DFT results

Compound, Symmetry, Functional, Remark, Zone-centre transverse optical phonon frequency [cm-1], measured
orthorhombic PdSe2, "Pbca, #61", DFT-PBE, the highest polar mode's, 245, -
cubic Mg2Si, "Fm-3m, #225", BLYP, -, 250, zone-centre TO phonon 278 cm⁻¹ (infrared absorption maximum)
T′-phase CuNd2O4, -, HSE06+D3, the highest polar mode's, 536, -